DFT results

## TcF6 (Pnma)
r²SCAN+rVV10 results
unit cell volume (28 atoms): 367.1 Å³

## nickel iridium oxide (Ni$_3$IrO$_6$) (R3)
r²SCAN+U results
unit cell volume (hexagonal axes, Z = 3): 300.6 Å³
volume per atom: 10.02 Å³

## AuNi$_2$InSn$_4$ intermetallic (P$\bar{3}$m1)
MACE-MPA-0 (machine-learned potential) results
unit cell volume: 171.9 Å³
number of formula units Z: 1
volume per atom: 21.49 Å³

## L12 FeNi3 (Pm-3m)
DFT-PBE results
unit cell volume (Z = 1): 44.41 Å³